First-principles data

1. PrPS4 (I41/acd), at 300 K: DFT (r2SCAN) cutoff frequency for 50% of the phonon heat transport 31 1/cm, cutoff frequency for 90% of the phonon heat transport 62 1/cm
2. BaGaAsO (#186), evaluated at temperature T = 300 K: DFT (r2SCAN) cutoff frequency for 50% of the phonon heat transport 55 1/cm, cutoff frequency for 90% of the phonon heat transport 126 1/cm
3. Er2OS2 (#14), evaluated at temperature T = 300 K: DFT (r2SCAN) cutoff frequency for 50% of the phonon heat transport 44 1/cm, cutoff frequency for 90% of the phonon heat transport 129 1/cm
4. CaMn2PN (Cmcm), at 300 K: DFT (r2SCAN) cutoff frequency for 50% of the phonon heat transport 87 1/cm, cutoff frequency for 90% of the phonon heat transport 180 1/cm
5. Sc3ZrO6 (#11), evaluated at temperature T = 600 K: DFT (r2SCAN) cutoff frequency for 50% of the phonon heat transport 105 1/cm, cutoff frequency for 90% of the phonon heat transport 274 1/cm
6. TlV3O6(SeO3)2 (#173), evaluated at temperature T = 300 K: r2SCAN+rVV10 cutoff frequency for 50% of the phonon heat transport 114 1/cm, cutoff frequency for 90% of the phonon heat transport 303 1/cm
7. orthorhombic MgSiN2, evaluated at temperature T = 300 K: DFT (r2SCAN) cutoff frequency for 50% of the phonon heat transport 112 1/cm, cutoff frequency for 90% of the phonon heat transport 283 1/cm
8. BaPr2CoS5 (#140), evaluated at temperature T = 600 K: DFT (r2SCAN) cutoff frequency for 50% of the phonon heat transport 40 1/cm, cutoff frequency for 90% of the phonon heat transport 138 1/cm
9. CuAu-ordered Ga2SbAs (P-4m2), at 600 K: r2SCAN+rVV10 cutoff frequency for 50% of the phonon heat transport 49 1/cm, cutoff frequency for 90% of the phonon heat transport 107 1/cm
10. AgBi2RuO8 (#65), evaluated at temperature T = 300 K: DFT (r2SCAN) cutoff frequency for 50% of the phonon heat transport 59 1/cm, cutoff frequency for 90% of the phonon heat transport 154 1/cm
11. Ca6ZrSe8 (#225), evaluated at temperature T = 300 K: r2SCAN+rVV10 cutoff frequency for 50% of the phonon heat transport 56 1/cm, cutoff frequency for 90% of the phonon heat transport 145 1/cm
12. NbO2 (C2/m), at 300 K: DFT (r2SCAN) cutoff frequency for 50% of the phonon heat transport 69 1/cm, cutoff frequency for 90% of the phonon heat transport 215 1/cm